First-principles data

formula & symmetry & functional & transverse speed of sound in a polycrystal [km/s] & elastic Debye temperature [K] \\
\hline
Hf$_3$Al$_4$B$_2$ & R32, no. 155 & optB88-vdW & 3.063 & 408.1 \\
CaCu$_3$Si$_2$Ge$_2$O$_{12}$ & C2/m, no. 12 & MACE-MPA-0 (machine-learned potential) & 4.791 & 753.2 \\
ordered MgNi$_5$As$_{1.5}$P$_{0.5}$ & C2, no. 5 & PET-OMat-S (machine-learned potential) & 2.514 & 356.1 \\
HgSb$_2$S$_2$Cl$_2$ & C2/m, no. 12 & DFT (r2SCAN) & 1.164 & 126.7 \\
Rb2SiSb2 & Ibam & DFT (PBEsol) & 1.341 & 132.8 \\
ordered Ga$_{0.2}$Al$_{0.8}$As$_{0.6}$Sb$_{0.4}$ & I$\bar{4}$m2, no. 119 & DFT (PBEsol) & 2.858 & 322.7 \\
ordered Mg$_{0.75}$Zn$_{0.25}$SiO$_3$ & C2, no. 5 & DFT (PBEsol) & 3.458 & 480.4 \\
AgHg$_2$GaSe$_2$S$_2$ & Fmm2, no. 42 & DFT-LDA & 1.604 & 186.4 \\
MnNi$_4$Ga$_3$ & R$\bar{3}$m, no. 166 & DFT (PBEsol) & 2.350 & 346.9 \\
Ga$_3$P$_2$Sb & Imm2, no. 44 & DFT (PBEsol) & 3.025 & 353.4 \\
HgIn$_2$PbBr$_4$ & C2/m, no. 12 & DFT (PBEsol) & 1.128 & 119.5 \\
Ag$_2$Au$_2$Sn & Cm, no. 8 & DFT (r2SCAN) & 0.918 & 117.5 \\
Ti8CO & Fm-3m & MACE-MPA-0 (machine-learned potential) & 3.651 & 499.4 \\
SrFeSn$_2$Ge & I4mm, no. 107 & DFT (r2SCAN) & 1.931 & 223.8 \\
ordered Cs$_{0.5}$Rb$_{0.5}$LiZnO$_2$ & C222, no. 21 & DFT (PBEsol) & 2.292 & 313.4 \\
CsK$_2$RbAu$_2$P$_2$ & Pm & DFT (PBEsol) & 1.233 & 132.9 \\